| Crystal | Symmetry | Functional | Result |
|---|---|---|---|
| MgAl$_{2}$Se$_{4}$ | R$\bar{3}$m | r2SCAN+rVV10 | lowest Γ-point optical vibrational wavenumber 42 cm⁻¹; maximum phonon frequency ω$_{max}$ at Γ (with NAC) 481 cm⁻¹; smallest principal static dielectric constant 6.42 |
| BiSeI | Pnma | r2SCAN+rVV10 | lowest Γ-point optical vibrational wavenumber 23 cm⁻¹; maximum phonon frequency ω$_{max}$ at Γ (with NAC) 194 cm⁻¹; mean polar phonon frequency 49 cm⁻¹ |
| ZnCl$_{2}$ | R3 | r2SCAN+rVV10 | lowest Γ-point optical vibrational wavenumber 64 cm⁻¹; maximum phonon frequency ω$_{max}$ at Γ (with NAC) 324 cm⁻¹; mean polar phonon frequency 122 cm⁻¹ |
| Rb$_{2}$AgNbTe$_{4}$ | Fddd | r2SCAN+rVV10 | lowest Γ-point optical vibrational wavenumber 15 cm⁻¹; maximum phonon frequency ω$_{max}$ at Γ (with NAC) 266 cm⁻¹ |
| K4Ba2Bi2O | I4/mmm | r2SCAN+rVV10 | lowest Γ-point optical vibrational wavenumber 39 cm⁻¹; maximum phonon frequency ω$_{max}$ at Γ (with NAC) 319 cm⁻¹; mean polar phonon frequency 43 cm⁻¹ |
| LaBiOS2 | P21/m | r2SCAN+rVV10 | lowest Γ-point optical vibrational wavenumber 31 cm⁻¹; maximum phonon frequency ω$_{max}$ at Γ (with NAC) 546 cm⁻¹; mean polar phonon frequency 73 cm⁻¹ |
| SnICl | Pnma | r2SCAN+rVV10 | lowest Γ-point optical vibrational wavenumber 21 cm⁻¹; maximum phonon frequency ω$_{max}$ at Γ (with NAC) 248 cm⁻¹ |
| LiBr2 | I4/mmm | r2SCAN+rVV10 | lowest Γ-point optical vibrational wavenumber 9 cm⁻¹; maximum phonon frequency ω$_{max}$ at Γ (with NAC) 304 cm⁻¹ |
| Pb$_{3}$ScF$_{9}$ | R$\bar{3}$ | r2SCAN+rVV10 | lowest Γ-point optical vibrational wavenumber 37 cm⁻¹; maximum phonon frequency ω$_{max}$ at Γ (with NAC) 537 cm⁻¹; smallest principal static dielectric constant 21.19 |
| LiCoF$_{4}$ | Cmmm | r2SCAN+U | lowest Γ-point optical vibrational wavenumber 73 cm⁻¹; ω$_{max}$(Γ) without LO-TO splitting 569 cm⁻¹ |
| CsTlCl$_{2}$ | Fm$\bar{3}$m | r2SCAN+rVV10 | lowest Γ-point optical vibrational wavenumber 39 cm⁻¹; maximum phonon frequency ω$_{max}$ at Γ (with NAC) 172 cm⁻¹; mean polar phonon frequency 44 cm⁻¹ |
| YBe2Al2 | I4/mmm | r2SCAN meta-GGA | lowest Γ-point optical vibrational wavenumber 182 cm⁻¹; ω$_{max}$(Γ) without LO-TO splitting 592 cm⁻¹ |